DFT results

## F-43m GaP(110) on Pnma GdGaO3(001)
r²SCAN+rVV10 with HSE06 band edges results
remark: 4f levels left out
VBO (GaP − GdGaO₃): 2.89 eV
CBO (GaP − GdGaO₃): -0.726 eV

## Nb₄H₃Se₂S₆ [P6₃/mmc]
r²SCAN+rVV10 results
mean atomic volume: 16.5 Å3/atom

## LaNbO₄ [P2₁/c]
DFT (r2SCAN) results
mass density: 5.95 g/cm3
energy relative to the most stable decomposition products: 27 meV atom⁻¹
cohesive energy Ec: 7.02 eV atom⁻¹
lab value: LaNbO4 (monoclinic, C2/c): density = 5.906 g/cm³ (powder, X-ray density, XRD unit cell)

## Ca₂AuP [R3m]
hybrid DFT (HSE06) results
mass density: 4.639 g/cm3
nearest-neighbor distance averaged over all atoms: 2.926 Å
lattice constant a: 4.228 Å
lattice parameter c: 21.37 Å
mean bond length between the Ca site and its 6 nearest neighbours: 3.035 Å

## Hf₂(CN₂)N₂ [P3̄m1], negative charge carriers (e⁻)
HSE06 + spin-orbit coupling results
S at carrier concentration 1e+18 cm⁻³ and T = 900 K: -698 μV/K
S at carrier concentration 1e+19 cm⁻³ and T = 900 K: -500 μV/K
S at carrier concentration 1e+20 cm⁻³ and T = 900 K: -302 μV/K
S at carrier concentration 1e+21 cm⁻³ and T = 900 K: -114 μV/K

## NaBaCrCl₆ [P312]
r²SCAN+U+rVV10 shifted to the HSE06 gap results
lowest photon energy with direct absorption coefficient α_dir ≥ 1 μm⁻¹: 4.26 eV
computed absorption onset energy minus bandgap: 0.08 eV
lowest photon energy with direct absorption coefficient α_dir ≥ 10 μm⁻¹: 4.56 eV
optical absorption coefficient for vertical transitions at a wavelength of 589 nm: 0.00 per μm
ideal PCE at 0.5 μm absorber thickness (direct transitions only): 0.0 %

## Tutton salt K₂Co(SeO₄)₂·6H₂O
r²SCAN+U results
energy above the convex hull: 0.0 meV atom⁻¹
mass density: 2.57 g/cm3
lab value: density = 2.514 g/cm³ (monoclinic)

## P4/mmm TaRu(110) on Pc Ag2ZnSiO4(010)
r²SCAN+rVV10 results
remark: this method failed a lab check: work of separation
work of interfacial separation: 3.07 J m⁻²

## KInBrCl [P4mm]
r²SCAN+rVV10 shifted to the HSE06 gap results
computed absorption onset energy minus bandgap: 0.02 eV
lowest photon energy with direct absorption coefficient α_dir ≥ 10 μm⁻¹: 2.85 eV
optical absorption coefficient for vertical transitions at a wavelength of 589 nm: 1.6 per μm
ideal PCE at 0.5 μm absorber thickness (direct transitions only): 20.5 %

## Cs2NaVI6 [P-3m1], +1.5% shear strain between [1-100] and [0001]
DFT (PBEsol) results
near-EF spin polarization: 100 %
highest spin moment of any atom: 1.930 μ_B
strain energy: 0.048 meV atom⁻¹
τ: 0.024 GPa

## PtNi₅ [P6̄m2], keeping the CoNi₅ lattice
hybrid DFT (HSE06) results
mean density of states in a window of roughly ±0.2 eV centred on EF: 0.364 states/eV per atom
near-EF spin polarization: -38.26 %
highest spin moment of any atom: 0.919 μ_B

## (100)-oriented Zr₂PtGe surface [P2₁/m], 10.2 Å thin film
MACE-MPA-0 (machine-learned potential) results
surface formation energy: 1.63 J m⁻²

## ScTi3Rh4 [P4/mmm]
DFT (r2SCAN) results
ωp: 4.92 eV
root-mean-square Fermi velocity: 3.84 ×10⁵ m/s
ρ0λ product: 8.37 ×10⁻¹⁶ Ω m²
min. plasma freq.: 4.23 eV
maximum Drude plasma frequency: 6.08 eV
resistivity × MFP along the best axis: 5.44 ×10⁻¹⁶ Ω m²

## FrMn4O8 [C2/m]
r²SCAN+U results
total ms (with SOC): 1.00 μB per formula unit

## (111)-oriented half-Heusler LiBeN surface
DFT (r2SCAN) results
remark: may be polar
surface formation energy: 1.37 J m⁻²

## C10S2Cl6 [Pc]
r²SCAN+rVV10 results
average QTAIM atomic volume of C: 8.8 Å^3
average QTAIM atomic volume of S: 24.4 Å^3
average QTAIM atomic volume of Cl: 27.6 Å^3

## C₁₇H₁₃BrN₄O₂S [P1̄]
r²SCAN+rVV10 results
minimum H–N interatomic distance: 1.01 Å
minimum C–H interatomic distance: 1.08 Å
minimum C–O interatomic distance: 1.22 Å
minimum C–N interatomic distance: 1.31 Å
closest C–C contact distance: 1.38 Å
minimum C–S interatomic distance: 1.73 Å

## ordered Sr₀.₈Ca₀.₂O [I4/m]
DFT (r2SCAN) results
computed bandgap: 3.87 eV

## BaRh₂Ir₂Si₄ [C2/m]
SCAN results
mass density: 8.95 g/cm3
density of states at the Fermi energy: 0.35 per eV per atom

## cadmium tin phosphide (101) [I4̄2d]/zinc tin arsenide (101) [I4̄2d] stack, lattice match 3
r²SCAN+rVV10 results
work of separation (WoS): 1.64 J m⁻²
minimum atom–atom separation across the interface: 2.37 Å
interface dipole Δ: -0.11 eV

## copper aluminum diselenide (110) [I4̄2d]/lanthanum aluminate (101̄4) [R3̄c] stack
r²SCAN+rVV10 results
work of interfacial separation: 1.52 J m⁻²
closest atomic contact across the interface: 1.77 Å
interface dipole Δ: 1.57 eV